First-principles data

crystal; space group; theory; result
tetragonal Rb3TbF6; I4/m; a symmetry test for piezoelectricity; "size of the longitudinal piezoelectric coefficient d along c 0.0 pC/N; largest coupling of a longitudinal thickness vibration 0.0 %; largest longitudinal piezoelectric strain coefficient 0.0 pC/N; largest longitudinal piezoelectric stress coefficient 0.00 C/m²; largest transverse coefficient e31,f of a clamped film 0.00 C/m²; largest longitudinal piezoelectric voltage coefficient 0 mV m/N"
monoclinic Zn2(NH2)F3; P2_1/m; a symmetry test for piezoelectricity; "size of the longitudinal piezoelectric coefficient d along c 0.0 pC/N; largest coupling of a longitudinal thickness vibration 0.0 %; largest longitudinal piezoelectric strain coefficient 0.0 pC/N; largest longitudinal piezoelectric stress coefficient 0.00 C/m²; largest transverse coefficient e31,f of a clamped film 0.00 C/m²; largest longitudinal piezoelectric voltage coefficient 0 mV m/N"
orthorhombic Cs2TeSe2; Cmc2_1; r2SCAN+rVV10, for one domain at 0 K; size of the longitudinal piezoelectric coefficient d along c 12.3 pC/N
rhombohedral CsGeCl3; R3m; r2SCAN, for one domain at 0 K; size of the longitudinal piezoelectric coefficient d along c 14.6 pC/N
rhombohedral RaCO3; R3m; r2SCAN, for one domain at 0 K; size of the longitudinal piezoelectric coefficient d along c 25.0 pC/N
Sr2I3Br; P21; r2SCAN+rVV10, for one domain at 0 K; size of the longitudinal piezoelectric coefficient d along c 0.0 pC/N
hexagonal LiI; P6_3mc; r2SCAN+rVV10, for one domain at 0 K; size of the longitudinal piezoelectric coefficient d along c 14.6 pC/N
trigonal Li3H2F; P-3m1; a symmetry test for piezoelectricity; "size of the longitudinal piezoelectric coefficient d along c 0.0 pC/N; largest coupling of a longitudinal thickness vibration 0.0 %; largest longitudinal piezoelectric strain coefficient 0.0 pC/N; largest longitudinal piezoelectric stress coefficient 0.00 C/m²; largest transverse coefficient e31,f of a clamped film 0.00 C/m²; largest longitudinal piezoelectric voltage coefficient 0 mV m/N"